Computed values

At the LDA level, UCoAs2 [No. 129] shows a net moment per formula unit of 1.61 μB.
At the r²SCANh level, RhAsS [No. 198] shows a magnetic moment of 0.00 μB per formula unit.
At the r²SCAN+rVV10 level, CrPSeS3 [No. 12] shows a total magnetic moment of 0.00 μB/formula unit.
At the r2SCAN level, RbKCuF4 [No. 63] shows a total spin moment of 1.00 μB per formula unit.
At the r²SCAN+U level, Ba4Mn4SbO3(PO4)(P2O7)3 [No. 1] shows a total magnetic moment of 0.00 μB/formula unit.
According to HSE06+D3, HoSc15In16S48 [No. 1] (remark: 4f moments left out) has a net moment of 0.00 μB/formula unit.
According to PBEsol, BaSrMgReO6 [F-43m] (remark: another spin order may be lower) has a total spin moment per formula unit of 0.94 μB.
According to r²SCAN+rVV10, Ta7Te4Se9 [No. 146] has a net moment per formula unit of 0.00 μB.
According to r²SCAN+rVV10, MnFeRuSi [No. 216] has a magnetic moment of 0.00 μB per formula unit.
According to PBE+U, Rb2VOF4 [No. 63] (remark: another spin order may be lower) has a total magnetic moment per formula unit of 1.00 Bohr magnetons.
According to LDA, Ni4Pd3 [No. 139] (remark: another spin order may be lower) has a net moment of 3.30 μB/formula unit.
At the r2SCAN level, CaN2 (calcium diazenide) [No. 205] shows a magnetic moment per formula unit of 0.00 μB.